Computed values

DFT (r2SCAN) predicts that K$_3$LuO$_7$Si$_2$ (P6$_3$/mmc, No. 194) has a Si 3p electron count per atom (filled states) of 0.9, a barycentre of the filled part of the Si 3p band referenced to the valence band edge E$_v$ of -3.80 eV, an O 2p electron count per atom (filled states) of 5.2 and a barycentre of the filled part of the O 2p band referenced to the valence band edge E$_v$ of -2.21 eV. r²SCAN with HSE06 band edges gives a Bi interstitial in kyawthuite (BiO$_4$Sb) (C2/c, No. 15) (remark: further charges may be stable) a number of unpaired electrons per defect of charge +5 of 0.00, a number of unpaired electrons per defect of charge +3 of 0.00, a number of unpaired electrons per defect of charge +2 of 1 and a number of unpaired electrons per defect of charge +1 of 0.00. HSEsol gives CuFe$_4$Ta$_5$ (P4/mmm, No. 123) (in the unit cell of Hf$_5$Fe$_4$Cu) a N(E) within ~0.2 eV of E$_F$ of 0.619 states/eV per atom, a spin polarisation in the vicinity of the Fermi level of 9.67 % and a largest atomic spin magnetic moment of 2.469 Bohr magnetons. DFT (r2SCAN) predicts that AuCa$_4$Ga (C2/c, No. 15) has a DOS(E$_F$) (with SOC) of 0.76 per eV per atom. r²SCAN+rVV10 predicts that ML phosphorene/IrO$_2$(110) (remark: the sheet didn't stay whole) has a work per unit area to rigidly separate the interface of 2.292 J/m², an interfacial spacing of 1.369 Å, a contact work function of 6.000 eV and a vacuum level (VL) shift due to the added sheet of -1.622 eV. r²SCAN+rVV10 gives Y5Ga2Sb2 (Cmce) an average Bader volume of Y of 17.7 Å3, an average Bader volume of Ga of 32.8 Å3 and an average Bader volume of Sb of 42.2 Å3. PET-OMat-S (machine-learned potential) gives a neutral Se vacancy (site 2 of 3) in Pt$_5$S$_2$Se$_3$Te$_5$ (P3m1, No. 156) (60-atom cell, chemical potentials of the pure elements) (remark: doubtful: it includes the strain energy of another functional's geometry) a defect formation enthalpy ΔH$_f$ of 1.55 eV. DFT (r2SCAN) predicts that C$_4$HfSiZr$_2$ (P3m1, No. 156) ((11-20)-plane biaxial strain: +0.75%) has a strain perpendicular to the (11-20) plane of -0.662 %. HSE06 with spin–orbit coupling predicts that n-type conduction in IrO$_4$Ta (I4$_1$md, No. 109) has a peak thermoelectric power factor per relaxation time at room temperature for a thermopower magnitude of 100 μV/K or more of 11 ×10¹⁰ W/(m K² s). r²SCAN+rVV10 gives Rb2NaHoCl6 (I4/m) (remark: 4f levels left out) an E$_{hull}$ of 0.0 meV atom⁻¹ and a D$_{calc}$ of 3.32 g/cm³. DFT (r2SCAN) gives LiNb3O8 (Cm) (remark: signs depend on the cell's orientation) a piezoelectric charge coefficient d31 of 2.4 pC/N, a piezoelectric charge coefficient d32 of -8.1 pC/N, a piezoelectric charge coefficient d33 of 8.5 pC/N and a piezoelectric charge coefficient d35 of -28.9 pC/N. rev-vdW-DF2 predicts that S$_6$Se$_2$Sn$_3$Ti (C2, No. 5) ((100)-plane biaxial strain: -0.8%) (remark: doubtful: the gap is so narrow that the bands may be crossed or inverted) has a calculated smallest direct gap of 0.167 eV. DFT (r2SCAN) gives YSc4S6 (Cmcm) a luminous transmittance of a 10 nm thick film of 83 %, a width of the photon-energy range with hyperbolic dispersion of 0.42 eV and a mean imaginary dielectric constant ε₂ due to interband transitions at wavelengths of 800 to 2500 nm of 10. r²SCAN+rVV10 and r²SCAN predicts that CuSe$_3$ThTl (Cmcm, No. 63) has a Frohlich constant for electrons of 2.65, a polaron binding energy for electrons of 45 meV, a polaronic electron mass of 2.2 m_0 and an averaged LO-phonon energy E$_{LO}$ of 16 meV. r²SCAN+U+rVV10 predicts that F$_6$Hg$_3$MnS$_2$ (P-3m1, No. 164) has a size of the spin moment per manganese atom with spin-orbit interaction included of 2.51 Bohr magnetons and a total spin magnetic moment with spin-orbit coupling of 3.00 μB per formula unit. r²SCAN+U predicts that Na$_2$Cu$_3$(SeO$_3$)$_4$·4H$_2$O (P2$_1$/c, No. 14) has a total magnetic moment per atom of 0.00 μB/atom. r²SCAN+rVV10 shifted to the HSE06 gap predicts that Br$_6$CaK$_2$Mg (P2$_1$/c, No. 14) has a long-wavelength refractive index of 1.76, an electronic contribution to the dielectric constant of 3.10, a real part of the complex refractive index at 589 nm of 1.79, a birefringence Δn at long wavelengths of 0.003, a 589 nm birefringence of 0.003 and an Abbe number V$_d$ of 35. DFT (r2SCAN) predicts that marcasite FeTe$_2$ has an ε$_∞$ (r2SCAN) of 20.01. DFT (r2SCAN) gives Ta2Pt9Cu (P4/mmm) a Cu NQCC (absolute value) of 10.9 MHz and a highest Cu NQR frequency of 5.43 MHz. hybrid DFT (HSE06) gives Fe on Sn's site in kesterite Cu2ZnSnSe4 (I-4) (remark: further charges may be stable) a charge-state transition level (-1/-2) referenced to the VBM of 0.95 eV and a charge-state transition level (-1/-2) under the CBM of 0.04 eV. As measured, bulk CoTi (Pm-3m) has a band gap of 0 eV (a metal, no gap). hybrid DFT (HSE06) predicts that a (100)-oriented CoTi surface (Pnma, No. 62) (10.4 Å thick) has a calculated energy band gap of 0.00 eV. DFT (r2SCAN) predicts that GaIn$_2$Ru$_2$ (P4/mbm, No. 127) has a real part of the dielectric constant at a wavelength of 633 nm of 6.7 and an imaginary part of the dielectric function at 633 nm of 14. DFT (r2SCAN) predicts that CaMgAu (I4/mmm) has a d$_{NN}$(Mg–Au) of 2.84 Å and a d$_{NN}$(Ca–Au) of 3.15 Å. DFT (r2SCAN) gives Ti7TaC8 (Fm-3m) (at 600 K) a percentage ratio of third-order to harmonic forces under classical thermal sampling of 12 and a percentage of the inverse lifetime of heat-carrying phonons due to four-phonon collisions of 4.